| formula | symmetry | theory | remark | photon energy hν at the 1 per micron onset of direct absorption [eV] | calculated offset of the absorption onset above the band gap [eV] | photon energy hν at the 10 per micron onset of direct absorption [eV] | direct contribution to the absorption coefficient at 589 nm [per μm] | ideal PCE at 0.5 μm absorber thickness (direct transitions only) [%] |
|---|---|---|---|---|---|---|---|---|
| Rb2Pt(SeO3)2 | C2/m | r2SCAN+rVV10 shifted to the HSE06 gap | - | 3.76 | 0.11 | 5.12 | 0.00 | 0.4 |
| C13H14N2O3S | P-1 | r2SCAN+rVV10 shifted to the HSE06 gap | - | 3.34 | 0.01 | 3.54 | 0.00 | 2.0 |
| KLiNd2Mo4O16 | C2/c | r2SCAN shifted to the HSE06 gap | 4f levels left out | 4.89 | 0.12 | 5.11 | 0.00 | 0.0 |
| BaBiAlO4 (barium bismuth aluminum oxide) | P2_1/m | r2SCAN shifted to the HSE06 gap | - | 4.15 | 0.02 | 4.91 | 0.00 | 0.0 |